## BaBAsO5 (P3121)
DFT (r2SCAN) results
field gradient Vzz (Ba): -11.6 ×10²¹ V/m²
field gradient's asymmetry (Ba): 0.29
quadrupole coupling size (Ba): 66.2 MHz
highest NQR line (Ba): 33.5 MHz
field gradient Vzz (B): -0.76 ×10²¹ V/m²
field gradient's asymmetry (B): 0.84

## Nd2Pd2O7 (Fd-3m)
hybrid DFT (HSE06) results
remark: 4f levels left out
calculated band gap: 2.21 eV